Calculated properties

r2SCAN predicts that Ga4Zn7La3 in C2/m has a La 5d orbital occupancy per atom of 2.6, an occupied La 5d band center relative to the Fermi level of -2.39 eV, a La 4f orbital occupancy per atom of 0.2, an occupied La 4f band center relative to the Fermi level of -1.52 eV, a Zn 3d orbital occupancy per atom of 9.9 and an occupied Zn 3d band center relative to the Fermi level of -7.47 eV.
r²SCAN+rVV10 predicts that La4SiTe3 in P2/c has a La 5d orbital occupancy per atom of 2.1, a La 4f orbital occupancy per atom of 0.2, an occupied La 4f band center relative to the Fermi level of -2.11 eV, a Si 3p orbital occupancy per atom of 3.0, an occupied Si 3p band center relative to the Fermi level of -1.53 eV and a Te 5s orbital occupancy per atom of 1.6.
r²SCAN+U+rVV10 predicts that CoO2F2 in P2/c has a Co 3d orbital occupancy per atom of 7.1, a centroid of the occupied Co 3d PDOS (E_VBM = 0) of -2.25 eV, an O 2p orbital occupancy per atom of 3.7, a centroid of the occupied O 2p PDOS (E_VBM = 0) of -4.62 eV, a F 2p orbital occupancy per atom of 5.7 and a centroid of the occupied F 2p PDOS (E_VBM = 0) of -4.13 eV.
r²SCAN+rVV10 predicts that sulvanite-type VCu3Te4 has a Cu 3d orbital occupancy per atom of 9.7, a centroid of the occupied Cu 3d PDOS (E_VBM = 0) of -2.84 eV, a V 3d orbital occupancy per atom of 4.0, a centroid of the occupied V 3d PDOS (E_VBM = 0) of -1.95 eV, a Te 5s orbital occupancy per atom of 1.8 and a centroid of the occupied Te 5s PDOS (E_VBM = 0) of -11.54 eV.
r2SCAN predicts that Sn2Au4Ag3 in P-1 has a Sn 5p orbital occupancy per atom of 3.0 and an occupied Sn 5p band center relative to the Fermi level of -3.96 eV.
r²SCAN+rVV10 gives C19H12F6O in Pc a C 2p orbital occupancy per atom of 2.7, a centroid of the occupied C 2p PDOS (E_VBM = 0) of -5.09 eV, a H 1s orbital occupancy per atom of 0.7, a centroid of the occupied H 1s PDOS (E_VBM = 0) of -5.80 eV, an O 2p orbital occupancy per atom of 4.6 and a centroid of the occupied O 2p PDOS (E_VBM = 0) of -2.79 eV.
r2SCAN gives CaPt7Bi2P2 in I4/mmm a P 3p orbital occupancy per atom of 3.4 and an occupied P 3p band center relative to the Fermi level of -5.21 eV.
r2SCAN gives Pd6SiAs2 in P-62m a Pd 4d orbital occupancy per atom of 9.2, an occupied Pd 4d band center relative to the Fermi level of -3.63 eV, a Si 3p orbital occupancy per atom of 2.7, an occupied Si 3p band center relative to the Fermi level of -5.06 eV, an As 4s orbital occupancy per atom of 1.7 and an occupied As 4s band center relative to the Fermi level of -11.85 eV.
r2SCAN gives Zn7Ni4Mn in P-1 a Mn 3d orbital occupancy per atom of 5.8, an occupied Mn 3d band center relative to the Fermi level of -3.04 eV, a Ni 3d orbital occupancy per atom of 9.1, an occupied Ni 3d band center relative to the Fermi level of -1.65 eV, a Zn 3d orbital occupancy per atom of 10 and an occupied Zn 3d band center relative to the Fermi level of -7.66 eV.
r2SCAN gives WY3C3 in Cmcm an Y 4d orbital occupancy per atom of 1.9, a W 5d orbital occupancy per atom of 4.6, a C 2p orbital occupancy per atom of 3.3 and an occupied C 2p band center relative to the Fermi level of -2.57 eV.
r2SCAN predicts that AlMg3Sb3 in Pnma has an Al 3p orbital occupancy per atom of 2.1, a Sb 5s orbital occupancy per atom of 1.7, a centroid of the occupied Sb 5s PDOS (E_VBM = 0) of -9.38 eV, a Sb 5p orbital occupancy per atom of 4.5 and a centroid of the occupied Sb 5p PDOS (E_VBM = 0) of -2.63 eV.
r2SCAN gives YZr4Zn5 in P4/mmm an Y 4d orbital occupancy per atom of 2.6, an occupied Y 4d band center relative to the Fermi level of -1.74 eV, a Zr 4d orbital occupancy per atom of 3.5, an occupied Zr 4d band center relative to the Fermi level of -1.67 eV, a Zn 3d orbital occupancy per atom of 9.9 and an occupied Zn 3d band center relative to the Fermi level of -7.24 eV.